Computed values

When chalcopyrite ZnSnAs2 (biaxial ε∥ = +1.5%, (001) plane) is calculated with LDA, the energy relative to the unstrained structure is 2.997 meV per atom and the half-trace of the in-plane stress tensor (compression negative) is 1.316 GPa.
We ran GFN1-xTB (tight binding) on Ti6N (P-31m) (+1.5% biaxial strain in the (0001) plane, other dimensions held) and found that its energy relative to the unstrained structure is 9.112 meV per atom and its half-trace of the in-plane stress tensor (compression negative) is 5.491 GPa.
When Hf2TiIrO8 (C2/m) (-4.5% biaxial strain in the (001) plane) is calculated with MACE-MPA-0 (machine-learned potential), the energy relative to the unstrained structure is 36.52 meV per atom and the half-trace of the in-plane stress tensor (compression negative) is -10.67 GPa.
We ran MACE-MPA-0 (machine-learned potential) on Zr4Si2CN (P-3m1) (-1.5% biaxial strain in the (0001) plane) and found that its energy relative to the unstrained structure is 6.098 meV per atom and its half-trace of the in-plane stress tensor (compression negative) is -4.023 GPa.
When In3Al2N2P3 (R3m, rhombohedral) (-3% (0001) biaxial strain, out-of-plane dimension fixed) is calculated with r²SCAN, the energy relative to the unstrained structure is 26.89 meV per atom and the half-trace of the in-plane stress tensor (compression negative) is -7.776 GPa.
When dolomite-type MgCdC2O6 (-1.5% [11-20] uniaxial strain) is calculated with r²SCAN, the energy relative to the unstrained structure is 1.333 meV per atom and the axial stress under uniaxial loading (tensile positive) is -2.580 GPa.
When MnCo4Ga3 (R-3m, rhombohedral) (biaxial ε∥ = -1.2%, (0001) plane) is calculated with HISS (remark: doubtful), the energy relative to the unstrained structure is 2.365 meV per atom and the half-trace of the in-plane stress tensor (compression negative) is -2.416 GPa.
When Zn6TiO8 (Fm-3m, cubic) (+1.5% [111] uniaxial strain) is calculated with r²SCAN, the energy relative to the unstrained structure is 1.428 meV per atom and the axial stress under uniaxial loading (tensile positive) is 2.956 GPa.
When C4H8N2O4 (C2/m, monoclinic) (+2.4% shear, axes [100] and [010]) is calculated with rVV10, the energy relative to the unstrained structure is 0.194 meV per atom and the shear stress component is 0.276 GPa.
When Cu2TeBr6 (R-3) (+1.2% uniaxial strain along [1-100]) is calculated with r²SCAN+D3(BJ), the energy relative to the unstrained structure is 0.384 meV per atom and the axial stress under uniaxial loading (tensile positive) is 0.360 GPa.
We ran r²SCAN on thoreaulite (Ta2SnO6) (+2% axial strain along [010] at fixed cross-section) and found that its energy relative to the unstrained structure is 3.484 meV per atom and its axial stress under uniaxial loading (tensile positive) is 4.267 GPa.
When YRuIr (Imma, orthorhombic) (biaxial ε∥ = -1.2%, (001) plane) is calculated with GGA-PBEsol, the energy relative to the unstrained structure is 3.787 meV per atom and the half-trace of the in-plane stress tensor (compression negative) is -2.832 GPa.